{"formula": "LaPtSn", "sg": "P-62m", "case": "119Sn Mössbauer spectroscopy", "xc": "r2SCAN", "isomer shift at Sn nuclei (CaSnO3 or SnO2 standard) [mm/s]": 1.84, "nuclear quadrupole splitting of Sn [mm/s]": -0.66, "electric field gradient (EFG) Vzz at tin nuclei [×10²¹ V/m²]": 7.91, "(Vxx − Vyy)/Vzz at the Sn site": 0.00}
{"formula": "RaThAs2", "sg": "R-3m", "xc": "r2SCAN+rVV10", "electric field gradient (EFG) Vzz at arsenic nuclei [×10²¹ V/m²]": 1.38, "(Vxx − Vyy)/Vzz at the As site": 0.00, "abs(CQ) for As [MHz]": 10.4, "highest NQR transition frequency for As [MHz]": 5.19}
{"formula": "L12 TaRh3", "sg": "Pm-3m", "xc": "r2SCAN", "formation energy per atom [eV per atom]": -0.65}
{"formula": "Cu2HgGeTeS3", "sg": "Cm", "xc": "r2SCAN + SOC", "remark": "The undoped crystal's own electrons and holes change the coefficient by 10 μV/K or more up to 10¹⁸ per cm³ at 300 K, up to 10¹⁹ at 600 K and up to 10²⁰ at 900 K, and the second set's often at heavier doping and lower temperature too. Those values, of which some even have their sign reversed, hang on the gap, and on giving electrons and holes the same relaxation time. r2SCAN usually makes a gap too narrow. HSE06 gives these bands a gap of 0.80 eV", "σ/τ (undoped, 300 K) [×10¹⁸ per Ω m s]": 0.038, "σ/τ (undoped, 600 K) [×10¹⁸ per Ω m s]": 0.64, "σ/τ (undoped, 900 K) [×10¹⁸ per Ω m s]": 2.2}
{"formula": "(1 0 0)-oriented RuNi4Al5 surface", "sg": "C2/m", "case": "11.8 Å slab", "xc": "r2SCAN+rVV10", "surface formation energy [J/m2]": 2.34}
{"formula": "chalcopyrite CdSnP2", "sg": "I-42d", "xc": "r2SCAN", "min. optical phonon freq. at Γ (imag. as negative) [1/cm]": 59.72, "average lattice thermal conductivity at 300 K [W/mK]": 18.08, "κL perpendicular to c at 300 K [W/mK]": 17.80, "lattice thermal conductivity in the c direction at 300 K [W/mK]": 18.64, "direction-averaged lattice contribution to the thermal conductivity at 300 K with every element isotopically pure [W/mK]": 19.01, "lab value": "thermal conductivity = 14 W/(m K) (chalcopyrite, 300 K)"}
{"formula": "PdAu2F6", "sg": "P-1", "xc": "r2SCAN + SOC", "remark": "The undoped crystal's own electrons and holes change the coefficient by 10 μV/K or more up to 10²⁰ per cm³ at 600 K and up to 10²¹ at 900 K, and the second set's often at heavier doping and lower temperature too. Those values, of which some even have their sign reversed, hang on the gap, and on giving electrons and holes the same relaxation time. r2SCAN usually makes a gap too narrow. HSE06 gives these bands a gap of 1.90 eV; The holes are so heavy that they may hop rather than move in bands, which the calculation assumes", "smallest principal value of intrinsic σ/τ at 300 K [×10¹⁸ per Ω m s]": 9e-05, "smallest principal value of intrinsic σ/τ at 600 K [×10¹⁸ per Ω m s]": 0.026, "smallest principal value of intrinsic σ/τ at 900 K [×10¹⁸ per Ω m s]": 0.17}
{"formula": "K3GdBr3Cl3", "sg": "R3", "xc": "r2SCAN+rVV10", "bulk modulus B [GPa]": 16}